DFT results

compound, symmetry, theory, result
TlBrO4, Pnma, r2SCAN, Tl-site V_zz -3.05 ×10²¹ V/m²; asymmetry parameter η of the Tl EFG tensor 0.06; Br-site V_zz -0.49 ×10²¹ V/m²; asymmetry parameter η of the Br EFG tensor 0.35; size of the Br NMR quadrupolar coupling C_Q 3.65 MHz; max. NQR freq. (Br) 1.86 MHz
Na3AlF6, Immm, r2SCAN, Al-site V_zz 0.148 ×10²¹ V/m²; asymmetry parameter η of the Al EFG tensor 0.81; size of the Al NMR quadrupolar coupling C_Q 0.526 MHz; max. NQR freq. (Al) 0.144 MHz
potassium thallium cadmium fluoride (K2Tl2CdF6), C2/m, r2SCAN, K-site V_zz -1.74 ×10²¹ V/m²; asymmetry parameter η of the K EFG tensor 0.86; size of the K NMR quadrupolar coupling C_Q 2.54 MHz; max. NQR freq. (K) 1.42 MHz; Tl-site V_zz -6.81 ×10²¹ V/m²; asymmetry parameter η of the Tl EFG tensor 0.75
barium platinum phosphide (Ba12Pt5P), C2/m, r²SCAN+rVV10, P-site V_zz 0.61 ×10²¹ V/m²; asymmetry parameter η of the P EFG tensor 0.12
LaCsGeI6, P312, r²SCAN+rVV10, Cs-site V_zz -0.71 ×10²¹ V/m²; asymmetry parameter η of the Cs EFG tensor 0.00; size of the Cs NMR quadrupolar coupling C_Q 0.059 MHz; max. NQR freq. (Cs) 0.013 MHz; La-site V_zz 0.32 ×10²¹ V/m²; asymmetry parameter η of the La EFG tensor 0.00
MnRuIr3 intermetallic, C2/m, r2SCAN, Mn-site V_zz -1.22 ×10²¹ V/m²; asymmetry parameter η of the Mn EFG tensor 0.97; size of the Mn NMR quadrupolar coupling C_Q 9.75 MHz; max. NQR freq. (Mn) 2.59 MHz; Ru-site V_zz -1.50 ×10²¹ V/m²; asymmetry parameter η of the Ru EFG tensor 0.36
rubidium silver calcium fluoride (Rb3Ag2CaF9), P-3m1, r2SCAN, Ag-site V_zz 4.33 ×10²¹ V/m²; asymmetry parameter η of the Ag EFG tensor 0.03; Ca-site V_zz 0.68 ×10²¹ V/m²; asymmetry parameter η of the Ca EFG tensor 0.64; size of the Ca NMR quadrupolar coupling C_Q 0.668 MHz; max. NQR freq. (Ca) 0.137 MHz
francium sodium vanadium chloride (Fr2NaVCl6), Fm-3m, r²SCAN+U+rVV10, Fr-site V_zz 1.39 ×10²¹ V/m²; asymmetry parameter η of the Fr EFG tensor 0.00; Na-site V_zz 0.00 ×10²¹ V/m²; V-site V_zz 7.30 ×10²¹ V/m²; asymmetry parameter η of the V EFG tensor 0.00; size of the V NMR quadrupolar coupling C_Q 9.18 MHz
Zr5Ir6In intermetallic, Immm, r2SCAN, In-site V_zz 4.89 ×10²¹ V/m²; asymmetry parameter η of the In EFG tensor 0.68; size of the In NMR quadrupolar coupling C_Q 91.3 MHz; max. NQR freq. (In) 14.6 MHz
Pt7GaGe2Bi2, I4/mmm, r2SCAN, Ge-site V_zz -9.14 ×10²¹ V/m²; asymmetry parameter η of the Ge EFG tensor 0.00; size of the Ge NMR quadrupolar coupling C_Q 43.3 MHz; max. NQR freq. (Ge) 7.22 MHz; Bi-site V_zz -6.24 ×10²¹ V/m²; asymmetry parameter η of the Bi EFG tensor 0.00
scandium zirconium palladium telluride (Sc3Zr3PdTe2), P-62m, r2SCAN, Sc-site V_zz -3.67 ×10²¹ V/m²; asymmetry parameter η of the Sc EFG tensor 0.52; size of the Sc NMR quadrupolar coupling C_Q 19.5 MHz; max. NQR freq. (Sc) 4.07 MHz; Zr-site V_zz -4.86 ×10²¹ V/m²; asymmetry parameter η of the Zr EFG tensor 0.61
beryllium indium vanadium fluoride (BeInVF6), P1, r²SCAN+U+rVV10, Be-site V_zz 0.149 ×10²¹ V/m²; asymmetry parameter η of the Be EFG tensor 0.96; size of the Be NMR quadrupolar coupling C_Q 0.191 MHz; max. NQR freq. (Be) 0.109 MHz; In-site V_zz -8.53 ×10²¹ V/m²; asymmetry parameter η of the In EFG tensor 0.38
tungsten aluminium boride MAB phase, -, r2SCAN, B-site V_zz 0.28 ×10²¹ V/m²; asymmetry parameter η of the B EFG tensor 0.95; size of the B NMR quadrupolar coupling C_Q 0.274 MHz; max. NQR freq. (B) 0.157 MHz
thallium calcium iridium oxide (Tl2CaIrO6), P2_1/c, r2SCAN, Tl-site V_zz -16.2 ×10²¹ V/m²; asymmetry parameter η of the Tl EFG tensor 0.79; Ca-site V_zz -3.06 ×10²¹ V/m²; asymmetry parameter η of the Ca EFG tensor 0.85; size of the Ca NMR quadrupolar coupling C_Q 3.02 MHz; max. NQR freq. (Ca) 0.597 MHz
Hf4AlSn intermetallic, I422, r2SCAN, Hf-site V_zz -10.6 ×10²¹ V/m²; asymmetry parameter η of the Hf EFG tensor 0.07; size of the Hf NMR quadrupolar coupling C_Q 863 MHz; max. NQR freq. (Hf) 185 MHz; Al-site V_zz 2.65 ×10²¹ V/m²; asymmetry parameter η of the Al EFG tensor 0.00
Ba2GeSe4, P2_1/m, r²SCAN+rVV10, Ge-site V_zz 1.72 ×10²¹ V/m²; asymmetry parameter η of the Ge EFG tensor 0.89; size of the Ge NMR quadrupolar coupling C_Q 8.15 MHz; max. NQR freq. (Ge) 1.27 MHz
Tl2NaPS4, I-42m, r²SCAN+rVV10, P-site V_zz 0.24 ×10²¹ V/m²; asymmetry parameter η of the P EFG tensor 0.00; S-site V_zz 17.7 ×10²¹ V/m²; asymmetry parameter η of the S EFG tensor 0.14; size of the S NMR quadrupolar coupling C_Q 29.7 MHz; max. NQR freq. (S) 14.9 MHz
Rb3Bi3NpS8, R-3m, r²SCAN+rVV10, Rb-site V_zz -5.51 ×10²¹ V/m²; asymmetry parameter η of the Rb EFG tensor 0.38; size of the Rb NMR quadrupolar coupling C_Q 17.8 MHz; max. NQR freq. (Rb) 9.11 MHz; Bi-site V_zz 5.85 ×10²¹ V/m²; asymmetry parameter η of the Bi EFG tensor 0.88
Sr2MnPt4Ga3, P-4m2, r2SCAN, Sr-site V_zz 1.97 ×10²¹ V/m²; asymmetry parameter η of the Sr EFG tensor 0.47; size of the Sr NMR quadrupolar coupling C_Q 14.5 MHz; max. NQR freq. (Sr) 2.38 MHz; Mn-site V_zz 1.67 ×10²¹ V/m²; asymmetry parameter η of the Mn EFG tensor 0.00
SrCo2Sn8 intermetallic, Cccm, r2SCAN, Sr-site V_zz 3.49 ×10²¹ V/m²; asymmetry parameter η of the Sr EFG tensor 0.18; size of the Sr NMR quadrupolar coupling C_Q 25.8 MHz; max. NQR freq. (Sr) 4.28 MHz; Co-site V_zz 1.92 ×10²¹ V/m²; asymmetry parameter η of the Co EFG tensor 0.29
ScTl3Sb2S6, C2/m, r²SCAN+rVV10, Sc-site V_zz 0.75 ×10²¹ V/m²; asymmetry parameter η of the Sc EFG tensor 0.35; size of the Sc NMR quadrupolar coupling C_Q 3.99 MHz; max. NQR freq. (Sc) 0.845 MHz; Sb-site V_zz -0.45 ×10²¹ V/m²; asymmetry parameter η of the Sb EFG tensor 0.34
palladium ditelluride, Pnnm, r²SCAN+rVV10, Pd-site V_zz 1.51 ×10²¹ V/m²; asymmetry parameter η of the Pd EFG tensor 0.36; size of the Pd NMR quadrupolar coupling C_Q 24.0 MHz; max. NQR freq. (Pd) 7.04 MHz; Te-site V_zz 33.0 ×10²¹ V/m²; asymmetry parameter η of the Te EFG tensor 0.57
ZrFePd6 intermetallic, P4/mmm, r2SCAN, Zr-site V_zz -0.50 ×10²¹ V/m²; asymmetry parameter η of the Zr EFG tensor 0.00; size of the Zr NMR quadrupolar coupling C_Q 2.14 MHz; max. NQR freq. (Zr) 0.641 MHz; Fe-site V_zz 0.17 ×10²¹ V/m²; asymmetry parameter η of the Fe EFG tensor 0.00